- Ima2 Ca2Al2O5(010) with a Pm-3n Nb3Au(110) overlayer: r²SCAN+rVV10 smallest cross-interface atomic separation 2.10 Å, interface dipole 1.14 eV